DFT results

HSE06 gives orthorhombic Zn2SnS4 (space group Imma) a computed least direct gap of 1.39 eV.
PBE gives cubic Lu3HfIr4 (space group Im-3m) a formation energy of -0.88 eV/atom.
r²SCAN+rVV10 predicts that hexagonal KBa(CO3)F (space group P-6m2) has a density of 3.30 g/cm³, an energy above competing phases of 72 meV/atom and a cohesive energy of 5.46 eV/atom.
r²SCAN+rVV10 gives orthorhombic CsK2OI (space group Cmcm) a formation energy of -1.43 eV/atom.